Computed values

inverse spinel Ga2NiO4 in P4122
functional: r²SCAN+U
spacing between the uppermost valence band and the next one of like spin: 0.00 eV

tetragonal GdLa3O4Br4 in P4mm
functional: DFT-r2SCAN
spacing between the uppermost valence band and the next one of like spin: 0.00 eV